Simulation summary

## hexagonal CaMo<sub>6</sub>Te<sub>6</sub> (#174)
r²SCAN+rVV10 results
daylight through a 10 nm film: 28 %
width of hyperbolic range: 0.28 eV
mean interband ε2 from 800 to 2500 nm: 3.9